Within PBEsol, HfNbO4 (hafnium niobium oxide) (space group P21212, #18) is found to have a unit-cell volume (Z = 2) of 142.7 Å³.

Within PET-OMat-S (machine-learned potential), Fe5Ru (space group Cmmm) is found to have a unit-cell volume of 145.0 Å³ and a number of atoms in the cell of 12.

Within HSE06, TiNb$_{2}$Mo$_{3}$ (space group Cmm2, no. 35) is found to have a unit-cell volume of 195.8 Å³ and a number of atoms in the cell of 12.

Within PBEsol, Li$_{2}$La$_{2}$Si$_{2}$Ge (space group Cmc2$_{1}$, no. 36) is found to have a unit-cell volume of 575.8 Å³ and a number of atoms in the cell of 28.